Computed values

Formula & Space group & Method & Conventional cell volume [Å³] & Number of formula units Z & Volume per atom [Å³] \\
\hline
hexagonal tungsten trioxide & P6/mmm & MACE-MPA-0 (machine-learned potential) & 188.4 & 3 & 15.70 \\